Computed values

CaRhIrGe₂ (I4̄m2, #119) / r2SCAN meta-GGA / shear modulus 69.4 GPa / Young's modulus 175 GPa / Poisson ratio 0.26 / density 8.91 g/cm³ / hydrostatic bulk modulus 120 GPa / universal anisotropy index 0.21
Hf₃SiO₈ (I4̄2m, #121), F(O) center, Wyckoff position 8i (0.19, 0.19, 0.16) / HSE06 hybrid DFT (remark: further charges may be stable) / transition level above valence band (+1/0) 5.61 eV / transition level below conduction band (+1/0) 0.71 eV
Mg₂WRh₅B₂ (P4/mbm, #127) / r2SCAN meta-GGA / field gradient Vzz (B) 0.15 ×10²¹ V/m² / field gradient's asymmetry (B) 0.52 / quadrupole coupling size (B) 0.145 MHz / highest NQR line (B) 0.076 MHz
HfTe₅(010)/Zn₃Mo₂O₉(001) interface / r²SCAN+rVV10 (remark: this method failed a lab check: work of separation) / work of separation 0.24 J/m²
CaAgAu₂Ga (I4̄m2, #119) / r2SCAN meta-GGA / field gradient Vzz (Ca) 2.66 ×10²¹ V/m² / field gradient's asymmetry (Ca) 0.00 / quadrupole coupling size (Ca) 2.62 MHz / highest NQR line (Ca) 0.562 MHz / field gradient Vzz (Ag) -0.45 ×10²¹ V/m² / field gradient's asymmetry (Ag) 0.00
RaCo3V2O8(OH)2 (R-3m) / r²SCAN+U / net magnetic moment 0.2 μB per atom
ordered ZnSnSb₀.₅As₁.₅ (C2, #5), temperature: 300, mass of: Zn, mass: 9.0 / Boltzmann equation in r²SCAN+rVV10, with Zn's mass set to 9 / mean lattice thermal conductivity at 300 K by the Boltzmann equation in r2SCAN, with one element's mass changed 14.93 W/(m K) / lattice thermal conductivity in its best direction at 300 K by the Boltzmann equation in r2SCAN, with one element's mass changed 16.21 W/(m K) / lattice thermal conductivity in its worst direction at 300 K by the Boltzmann equation in r2SCAN, with one element's mass changed 14.27 W/(m K) / ratio of the best direction's lattice thermal conductivity to the worst's at 300 K by the Boltzmann equation in r2SCAN, with one element's mass changed 1.14 / mean lattice thermal conductivity with one isotope of each element at 300 K by the Boltzmann equation in r2SCAN, with one element's mass changed 15.45 W/(m K) / mean width of the phonons, as a share of their frequency, at 300 K by the Boltzmann equation in r2SCAN, with one element's mass changed 0.54 %
La4PdGe (Pmmn) / r2SCAN meta-GGA / states at the Fermi level per eV per atom of its element (La 5d) 1.00 / states at the Fermi level per eV per atom of its element (La 4f) 0.13 / states at the Fermi level per eV per atom of its element (Pd 4d) 0.15 / states at the Fermi level per eV per atom of its element (Ge 4s) 0.035 / states at the Fermi level per eV per atom of its element (Ge 4p) 0.23
GaN with an a-Sm₀.₈Nb₀.₂O₁.₇ overlayer / dielectric-dependent PBE0 (remark: a learned potential made the glass; 4f levels left out) / calculated insulator gap 5.307 eV
Sb substituting for Si at the HfSi₂(010)/Si(001) interface, 1.69×10¹⁴ atoms/cm² / HSE06 hybrid DFT (remark: the contact is strongly strained; an idealized interface; the same calculation in r2SCAN failed its lab check) / segregation energy (from the interior of Si) -0.87 eV / segregation energy (from the interior of HfSi2) 0.09 eV / partition energy (inside HfSi2 less inside Si) -0.96 eV
ZrSe3 (Cmcm), -1% biaxial strain in the (010) plane / rev-vdW-DF2 / density of states within about 0.2 eV of the Fermi level 0.161 states/eV per atom / energy relative to the unstrained cell 1.485 meV/atom / mean in-plane stress, positive in tension -0.836 GPa
Pbcn Mo2C(010) on Pmc21 AlGaN2(010) [wurtzite (10-10)] / r²SCAN+rVV10 / shortest distance across 2.00 Å / interface dipole 0.341 eV